First-principles data

* CaZrBi (P4/nmm): r2SCAN+rVV10 cell volume 165.2 Å³, number of atoms in the cell 6
* Nb2WCN2 (I4mm): SevenNet-l3i5 (machine-learned potential) unit cell volume 131.1 Å³, number of formula units Z 2
* alpha-CaAlF5 (C2/c): DFT (r2SCAN) conventional cell volume 365.4 Å³, number of formula units Z 4
* NaLiS2 (P-3m1): PBEsol+D3(BJ) cell volume 286.8 Å³, number of formula units Z 4
* WCr2PtN (P4/mmm): hybrid DFT (HSE06) conventional cell volume 63.43 Å³, number of formula units Z 1, volume per atom 12.69 Å³
* double perovskite Ba2MgWO6: DFT (r2SCAN) unit cell volume 534.3 Å³, number of atoms in the cell 40
* Sb4Se3Te2S (Cm): PBEsol+D3 unit-cell volume 545.8 Å³, number of formula units Z 2
* NiPdSi (Pnma): DFT (r2SCAN) cell volume V (12 atoms) 149.3 Å³
* zincblende Si0.5Ge0.5 (F-43m): DFT (r2SCAN) volume of the unit cell 170.6 Å³, number of atoms in the cell 8
* MgV2Ir3Sb3 (Imm2): DFT (r2SCAN) volume of the unit cell 340.0 Å³, number of formula units Z 2
* CuSbTe2 (R3m): PET-OMAD-S (machine-learned potential) conventional cell volume (hexagonal axes, Z = 3) 369.2 Å³
* orthorhombic perovskite BaTiO3: DFT-PBE unit cell volume 134.9 Å³, number of atoms in the cell 10